First-principles data

[r²SCAN] Sm2Rh3Ge5 in Ibam: energy above the hull (EAH) = 0.0 meV/atom, electronic density of states at the Fermi level N(EF) = 0.43 per eV per atom, bare Sommerfeld coefficient = 10.1 mJ/(mol K²), crystallographic density Dx = 8.95 g/cm^3, total magnetic moment without the 4f contribution = 0.00 μB per formula unit
[r2SCAN+rVV10] Ba2CaIn2As4 in C2/m: lattice vibrational entropy at 50 K = 59.4 J/(mol K), lattice vibrational entropy at 100 K = 155.7 J/(mol K), lattice vibrational entropy at 200 K = 288.9 J/(mol K), lattice vibrational entropy at 298 K = 374.4 J/(mol K), lattice vibrational entropy at 600 K = 528.3 J/(mol K), lattice vibrational entropy at 1000 K = 642.6 J/(mol K)
[r²SCAN] Ba3Tm2ReO9 in P-3m1: energy above the hull (EAH) = 0.0 meV/atom, electronic density of states at the Fermi level N(EF) = 0.13 per eV per atom, bare Sommerfeld coefficient = 4.7 mJ/(mol K²), crystallographic density Dx = 7.98 g/cm^3, total magnetic moment without the 4f contribution = 1 μB per formula unit, heat of formation with spin-orbit effects included = -3.125 eV/atom
[PET-MAD, harmonic, at constant volume, on a structure that the potential relaxed and DFT didn't] Ta2WO7 in P21/c: MLIP harmonic CV(298 K) = 189 J/(mol K)
[r²SCAN] BiTiSbO6 in P-31c: lattice vibrational entropy at 50 K = 18.0 J/(mol K), lattice vibrational entropy at 100 K = 53.1 J/(mol K), lattice vibrational entropy at 200 K = 124.2 J/(mol K), lattice vibrational entropy at 298 K = 186.3 J/(mol K), lattice vibrational entropy at 600 K = 320.4 J/(mol K), lattice vibrational entropy at 1000 K = 430.2 J/(mol K)
[r²SCAN] Ag2BiO3 in Pnn2: constant-volume heat capacity at 50 K = 50.4 J/(mol K), constant-volume heat capacity at 100 K = 79.8 J/(mol K), constant-volume heat capacity at 200 K = 115.2 J/(mol K), constant-volume heat capacity at 298 K = 130.8 J/(mol K), constant-volume heat capacity at 600 K = 144.6 J/(mol K), constant-volume heat capacity at 1000 K = 147.6 J/(mol K)
[PBEsol+DMFT] Ti2FeAuCo2Al2 in P-4m2, +0.75% biaxial strain in the (001) plane: Sommerfeld parameter γ = 26.656 mJ/(mol K²)
[PBEsol+DMFT] CdTi2Si in R-3m: Sommerfeld parameter γ = 7.540 mJ/(mol K²)
[r²SCAN] MgInRhO4 in P4122: lattice vibrational entropy at 50 K = 6.3 J/(mol K), lattice vibrational entropy at 100 K = 25.9 J/(mol K), lattice vibrational entropy at 200 K = 74.9 J/(mol K), lattice vibrational entropy at 298 K = 120.4 J/(mol K), lattice vibrational entropy at 600 K = 224.7 J/(mol K), lattice vibrational entropy at 1000 K = 309.4 J/(mol K)
[r2SCAN+U] Mn2TiO4 in P4322: constant-volume heat capacity at 50 K = 17.5 J/(mol K), constant-volume heat capacity at 100 K = 54.6 J/(mol K), constant-volume heat capacity at 200 K = 110.6 J/(mol K), constant-volume heat capacity at 298 K = 137.9 J/(mol K), constant-volume heat capacity at 600 K = 163.8 J/(mol K), constant-volume heat capacity at 1000 K = 170.8 J/(mol K); vs experimental value: Mn2TiO4 (phase not stated): heat capacity = 144.59 J/(mol K) (298 K)
[r²SCAN] V-phase Nb4Ni4Si7: constant-volume heat capacity at 50 K = 40 J/(mol K), constant-volume heat capacity at 100 K = 153 J/(mol K), constant-volume heat capacity at 200 K = 280 J/(mol K), constant-volume heat capacity at 298 K = 326 J/(mol K), constant-volume heat capacity at 600 K = 362 J/(mol K), constant-volume heat capacity at 1000 K = 369 J/(mol K)
[r²SCAN] Mg4IrSn in P-1: energy above the hull (EAH) = 92 meV/atom, cohesive energy per atom = 3.12 eV/atom, electronic density of states at the Fermi level N(EF) = 0.34 per eV per atom, bare Sommerfeld coefficient = 4.80 mJ/(mol K²), crystallographic density Dx = 5.14 g/cm^3, heat of formation with spin-orbit effects included = -0.251 eV/atom